Calculated properties

Within AM05, Pd7Al (Fm-3m, cubic) is found to have a unit cell volume (Z = 4) of 458.5 Å³.
Within PET-OMAD-S (machine-learned potential), Cu3Ag3Al2 (P-62m, hexagonal) is found to have a unit cell volume (8 atoms) of 114.1 Å³.
Within r²SCAN, BiF5 (I4/m, tetragonal) is found to have a unit cell volume of 179.6 Å³ and a number of formula units Z of 2.
CsPaSe3 (Pnma) was studied in r2SCAN+rVV10, where its unit cell volume equals 686.6 Å³ and its number of atoms in the cell equals 20.
BaSrZr2O6 (P4/mmm, tetragonal) was studied in DFT-LDA, where its unit cell volume (10 atoms) equals 141.1 Å³.
Within r²SCAN, Er3Co11B4 (P6/mmm, hexagonal) is found to have a unit cell volume of 208.6 Å³ and a number of formula units Z of 1.
Within PET-OMAD-S (machine-learned potential), BePbSTe (R3m, rhombohedral) is found to have a unit cell volume (hexagonal axes) of 269.1 Å³ and a number of formula units Z of 3.
Within GGA-PBEsol, RhNiAg2Al4 (Imm2) is found to have a unit cell volume of 451.7 Å³ and a number of atoms in the cell of 32.